a (101)-oriented Mg$_{6}$CrVO$_{8}$ surface in P4/mmm (terminated by MgVO$_{2}$ over Mg$_{2}$O$_{2}$ and, on the other side, terminated by Mg$_{2}$O$_{2}$ over MgCrO$_{2}$) was studied in r²SCAN, where its mean surface excess energy per unit area equals 1.55 J/m² and its isotropic part of the mean tensile surface stress equals 2.5 N/m.
YRu$_{2}$GeC in Cmcm was studied in PBEsol, where its formation energy equals -0.51 eV per atom.
Within r²SCAN, Mn$_{2}$Sn in P6$_{3}$/mmc is found to have a fractional change in magnetic moment per fractional change in volume of 0.57 and a bulk modulus −V(∂P/∂V) of 68.8 GPa.
a-B$_{0.56}$Zn$_{0.21}$Si$_{0.15}$K$_{0.08}$O$_{1.39}$ was studied in r²SCAN (remark: a learned potential made the glass), where its DC dielectric constant equals 5.882.
Within r²SCAN, Ba$_{2}$Zr$_{3}$O$_{8}$ in C2/m is found to have an rms displacement of Ba along the a axis at 298 K of 0.082 Å, a root-mean-square displacement of barium atoms along b at 298 K of 0.089 Å, an rms vibrational amplitude of barium in the c direction at 298 K of 0.093 Å, an rms displacement of Zr along the a axis at 298 K of 0.081 Å, a root-mean-square displacement of zirconium atoms along b at 298 K of 0.073 Å and an rms vibrational amplitude of zirconium in the c direction at 298 K of 0.068 Å.
FrAsTeO$_{6}$ in P312 was studied in HSE06, where its calculated E$_{g}$ equals 4.61 eV.
Within LAK, TaRu in P4/nmm (with the lattice vectors of VRu) is found to have a near-Fermi-level density of states (DOS, window half-width ≈ 0.2 eV) of 0.551 states/eV per atom and a Fermi velocity averaged over the Fermi surface of 5.062 10⁵ m/s.
ordered Cd$_{0.75}$Zn$_{0.25}$Se in R3m was studied in SevenNet-0 (machine-learned potential) (remark: without LO-TO splitting), where its highest-frequency Γ mode without LO–TO splitting equals 202 1/cm.
Within r2SCAN with HSE06 band edges, the Co$_{Zn}$ defect in ZnTi(BO$_{3}$)$_{2}$ in P2$_{1}$/c (remark: further charges may be stable; Its formation energy is below zero at every Fermi level, so either the crystal takes up this defect in bulk, or a competing phase that would limit it isn't listed) is found to have a (2+/+) defect level above the top of the valence band of 0.94 eV, a (2+/+) defect level below the bottom of the conduction band of 3.44 eV, a (+/0) defect level above the top of the valence band of 1.72 eV and a (+/0) defect level below the bottom of the conduction band of 2.67 eV.
Within r2SCAN+rVV10, monoclinic UBi2Na3Se6 in C2/m is found to have an average electron effective mass of 0.65 m_e.
Within r²SCAN, Cu$_{2}$CdSiTeSe$_{3}$ in Cm is found to have an average on-site harmonic force constant for copper of 60 N/m, an average on-site harmonic force constant for cadmium of 78 N/m, an average on-site harmonic force constant for silicon of 204 N/m, an average on-site harmonic force constant for tellurium of 140 N/m and an average on-site harmonic force constant for selenium of 135 N/m.
Mg$_{48}$Si$_{34}$O$_{85}$(OH)$_{62}$ in Pm was studied in B3LYP, where its B$_{0}$ equals 60 GPa.